[r2SCAN meta-GGA] NdNiGe3 (Cmmm): unit cell volume = 373.6 Å³, number of formula units Z = 4
[DFT-LDA] ScTiP2 (P4/mmm): unit cell volume = 64.14 Å³, number of formula units Z = 1
[r²SCAN+rVV10] K2Te2Se (Immm): unit cell volume (Z = 2) = 335.0 Å³
[r²SCAN+rVV10] PtGeBr4 (P-1): unit cell volume = 375.1 Å³, number of formula units Z = 2